{"compound": "InGa₃As₄", "space_group": "Pmm2, orthorhombic", "method": "HSE06", "heat of formation [eV per atom]": -0.43}
{"compound": "CaMgFe₄O₈", "space_group": "P3̄1m, trigonal", "method": "HSE06", "heat of formation [eV per atom]": -2.03}
{"compound": "Zr₅CN₄", "space_group": "I4/m, tetragonal", "method": "r2SCAN", "heat of formation [eV per atom]": -1.78}
{"compound": "Ba₄CeIr₂O₁₂", "space_group": "R3̄m, rhombohedral", "method": "r2SCAN", "heat of formation [eV per atom]": -2.33}
{"compound": "NiPtAg₄Cu₁₀", "space_group": "Pm, monoclinic", "method": "BLYP", "remark": "doubtful: it includes the strain energy of another functional's geometry", "heat of formation [eV per atom]": 0.12}
{"compound": "Ti₇Bi₂", "space_group": "P6̄2m, hexagonal", "method": "r2SCAN", "heat of formation [eV per atom]": -0.08}
{"compound": "BaCaH2N2", "space_group": "I41md", "method": "PET-OMAD-S (machine-learned potential)", "heat of formation [eV per atom]": -0.69}
{"compound": "FeB₂", "space_group": "Pmmn, orthorhombic", "method": "vdW-DF-cx", "remark": "doubtful: it includes the strain energy of another functional's geometry", "heat of formation [eV per atom]": -0.32}